{"compound": "Sc₄SeS₅", "space_group": "C2/m, no. 12", "method": "r²SCAN", "field gradient Vzz (Se) [×10²¹ V/m²]": -5.53, "field gradient's asymmetry (Se)": 0.83}